DFT results

formula	space group	theory	remark	result
ilmenite-type lithium metaarsenate	R-3	HSE06	-	cell volume V (hexagonal axes) 285.9 Å³; number of formula units Z 6
BaSrMoWO8	I-4m2	PET-MAD-S 1.6 (machine-learned potential)	-	unit cell volume (24 atoms) 432.7 Å³; volume per atom 18.03 Å³
InAl3N2As2	P3m1	PET-OMAD-S (machine-learned potential)	-	unit-cell volume 139.4 Å³; number of atoms in the cell 8; volume per atom 17.43 Å³
AuTaF6	P42/mcm	r²SCAN	-	unit-cell volume (Z = 2) 241.5 Å³
ZrAs2O5	C2/m	r2SCAN+rVV10	-	cell volume V 197.8 Å³; number of formula units Z 2
YAgZnTe3	R3m	r²SCAN	-	volume of the unit cell (hexagonal axes, 18 atoms) 554.6 Å³
CaInSe2	P4/mmm	PET-OMAD-S (machine-learned potential)	-	conventional cell volume (Z = 1) 100.2 Å³
Na2HgSiSe4	I-42m	PBEsol	-	unit cell volume 445.0 Å³; number of formula units Z 2; volume per atom 27.81 Å³
LiNbSO	Pm	PBE	-	conventional cell volume (8 atoms) 128.8 Å³
Ta3CN	R3m	r²SCAN	-	unit cell volume (hexagonal axes) 187.7 Å³; number of formula units Z 3
YTh2N2	P-3m1	r²SCAN	-	conventional cell volume (Z = 1) 99.75 Å³; volume per atom 19.95 Å³
Ag5InSn	C2/c	r²SCAN	-	unit cell volume (28 atoms) 537.9 Å³
CoNi3Si8	Pm-3m	PBEsol	-	unit cell volume 153.6 Å³; number of formula units Z 1
RbCaCrF5	Pmmm	r2SCAN+U+rVV10	-	unit cell volume 153.5 Å³; number of atoms in the cell 8
SrScZrN3	C2/c	r²SCAN	-	conventional cell volume 361.7 Å³; number of atoms in the cell 24
CdFe2S4	I-4	r²SCAN	-	volume of the conventional unit cell (14 atoms) 316.4 Å³; volume per atom 22.60 Å³
WCr2PtP	P4/mmm	HSE06	doubtful	unit cell volume (5 atoms) 84.24 Å³
diamond-cubic Ge	Fd-3m	PBE	-	unit cell volume (8 atoms) 191.7 Å³; volume per atom 23.96 Å³
LiBa5Nb4O15	R-3m	r²SCAN	-	conventional cell volume (hexagonal axes) 1043 Å³; number of atoms in the cell 75
Sc(C2H3O3N2)(OH)F	P21	HSE06	-	unit-cell volume 567.3 Å³; number of atoms in the cell 56; volume per atom 10.13 Å³
C2FNO	P-1	r2SCAN+D3(BJ)	-	volume of the conventional unit cell 146.1 Å³; number of atoms in the cell 10; volume per atom 14.61 Å³
MgZrIrAl	F-43m	r²SCAN	-	volume of the conventional unit cell 264.6 Å³; number of formula units Z 4; volume per atom 16.54 Å³
Hf3Rh2PdAl3	P-62m	PBEsol	-	volume of the unit cell (9 atoms) 151.2 Å³
ordered Si0.5Ge0.5	P3m1	GFN1-xTB (tight binding)	-	unit cell volume (38 atoms) 879.6 Å³; volume per atom 23.15 Å³
Cs2PtF4Cl2	I4/mmm	r²SCAN	-	volume of the conventional unit cell 410.1 Å³; number of formula units Z 2; volume per atom 22.78 Å³
CsY2CAs	P4mm	PET-MAD-S 1.6 (machine-learned potential)	-	unit-cell volume 174.2 Å³; number of atoms in the cell 5
Pb3C2Ge	P3m1	PBE	-	cell volume 278.4 Å³; number of formula units Z 2; volume per atom 23.20 Å³
Zr2Nb2Ge3	C2/m	r2SCAN+rVV10	-	unit cell volume 256.4 Å³; number of formula units Z 2; volume per atom 18.32 Å³
LiFeSnPbO6	R3	r²SCAN	doubtful: the run may have ended in a false, metastable or unconverged electronic or spin state	unit-cell volume (hexagonal axes, Z = 3) 345.8 Å³; volume per atom 11.53 Å³
ordered Sn0.9Si0.1	R3m	GFN1-xTB (tight binding)	-	cell volume (hexagonal axes, 30 atoms) 987.9 Å³; volume per atom 32.93 Å³
ordered Ga0.5Al0.5N	R-3m	r²SCAN	-	unit cell volume (hexagonal axes, 12 atoms) 105.7 Å³
Ag6PdF12	R-3	r²SCAN	-	volume of the unit cell (hexagonal axes) 835.6 Å³; number of atoms in the cell 57; volume per atom 14.66 Å³